According to r2SCAN, tetragonal intermetallic Ba4Mg3In in #123 has an ε′(633 nm) of -3.0 and an imaginary permittivity ε″ at 633 nm of 14.

At the r2SCAN level, cubic intermetallic LiPaNi4 in #216 shows an ε′(633 nm) of 1.3 and an imaginary permittivity ε″ at 633 nm of 25.